We ran r2SCAN+rVV10 shifted to the HSE06 gap on orthorhombic Tl3KBr4 (Cmmm, no. 65) and found that its direct optical absorption onset E_onset at 1 μm⁻¹ is 3.03 eV, its calculated absorption onset energy minus bandgap is 0.12 eV, its direct optical absorption onset E_onset at 10 μm⁻¹ is 3.97 eV, its direct-transition absorption coefficient α(589 nm) is 0.00 per μm and its theoretical maximum power conversion efficiency of a 0.5 μm thick solar cell from direct absorption is 4.2 %.
When triclinic Si2As2O7 (P-1, no. 2) is calculated with r2SCAN+rVV10 shifted to the HSE06 gap, the direct optical absorption onset E_onset at 1 μm⁻¹ is 6.19 eV, the calculated absorption onset energy minus bandgap is 0.18 eV, the direct optical absorption onset E_onset at 10 μm⁻¹ is 6.67 eV, the direct-transition absorption coefficient α(589 nm) is 0.00 per μm and the theoretical maximum power conversion efficiency of a 0.5 μm thick solar cell from direct absorption is 0.0 %.
We ran r2SCAN shifted to the HSE06 gap on monoclinic lithium yttrium tungstate (P2/c, no. 13) and found that its direct optical absorption onset E_onset at 1 μm⁻¹ is 5.28 eV, its calculated absorption onset energy minus bandgap is 0.16 eV, its direct optical absorption onset E_onset at 10 μm⁻¹ is 5.36 eV, its direct-transition absorption coefficient α(589 nm) is 0.00 per μm and its theoretical maximum power conversion efficiency of a 0.5 μm thick solar cell from direct absorption is 0.0 %.
When Ba3ZnTa2O9 (P-3m1) is calculated with r2SCAN shifted to the HSE06 gap, the direct optical absorption onset E_onset at 1 μm⁻¹ is 5.26 eV, the calculated absorption onset energy minus bandgap is 0.27 eV, the direct optical absorption onset E_onset at 10 μm⁻¹ is 5.46 eV, the direct-transition absorption coefficient α(589 nm) is 0.00 per μm and the theoretical maximum power conversion efficiency of a 0.5 μm thick solar cell from direct absorption is 0.0 %.
We ran r2SCAN+rVV10 shifted to the HSE06 gap on monoclinic CdCs2O2 (C2/m, no. 12) and found that its direct optical absorption onset E_onset at 1 μm⁻¹ is 3.11 eV, its calculated absorption onset energy minus bandgap is 0.37 eV, its direct optical absorption onset E_onset at 10 μm⁻¹ is 4.09 eV, its direct-transition absorption coefficient α(589 nm) is 0.00 per μm and its theoretical maximum power conversion efficiency of a 0.5 μm thick solar cell from direct absorption is 4.0 %.
We ran r2SCAN+rVV10 shifted to the HSE06 gap on tetragonal Tl2Na2OBr2 (I4/mmm, no. 139) and found that its direct optical absorption onset E_onset at 1 μm⁻¹ is 3.21 eV, its calculated absorption onset energy minus bandgap is 0.06 eV, its direct optical absorption onset E_onset at 10 μm⁻¹ is 3.73 eV, its direct-transition absorption coefficient α(589 nm) is 0.00 per μm and its theoretical maximum power conversion efficiency of a 0.5 μm thick solar cell from direct absorption is 2.7 %.
When monoclinic K2PtC2O6 (C2/m, no. 12) is calculated with r2SCAN shifted to the HSE06 gap, the direct optical absorption onset E_onset at 1 μm⁻¹ is 4.77 eV, the calculated absorption onset energy minus bandgap is 1.60 eV, the direct optical absorption onset E_onset at 10 μm⁻¹ is 6.11 eV, the direct-transition absorption coefficient α(589 nm) is 0.00 per μm and the theoretical maximum power conversion efficiency of a 0.5 μm thick solar cell from direct absorption is 0.2 %.
We ran r2SCAN+U shifted to the HSE06 gap on triclinic Mn2Ca2O7 (P-1, no. 2) and found that its direct optical absorption onset E_onset at 1 μm⁻¹ is 3.14 eV, its calculated absorption onset energy minus bandgap is 0.05 eV, its direct optical absorption onset E_onset at 10 μm⁻¹ is 3.49 eV, its direct-transition absorption coefficient α(589 nm) is 0.00 per μm and its theoretical maximum power conversion efficiency of a 0.5 μm thick solar cell from direct absorption is 2.7 %.